{"compound": "HfSe5", "space_group": "#63", "method": "r²SCAN with spin-orbit coupling", "r2SCAN+SOC band gap [eV]": 0.15}